ScSeS (P-1), electrons; r²SCAN + spin-orbit coupling (remark: The undoped crystal's own electrons and holes change the coefficient by 10 μV/K or more up to 10¹⁸ per cm³ at 900 K, and the second set's often at heavier doping and lower temperature too. Those values hang on the gap, and on giving electrons and holes the same relaxation time. r2SCAN usually makes a gap too narrow. HSE06 gives these bands a gap of 1.94 eV); Seebeck coefficient (1e+18 cm⁻³ doping, 300 K): -634 μV K⁻¹; Seebeck coefficient (1e+19 cm⁻³ doping, 300 K): -437 μV K⁻¹; Seebeck coefficient (1e+20 cm⁻³ doping, 300 K): -247 μV K⁻¹; Seebeck coefficient (1e+21 cm⁻³ doping, 300 K): -72 μV K⁻¹
K2NaTiOF5 (I4mm); DFT (r2SCAN); theoretical E_g: 4.61 eV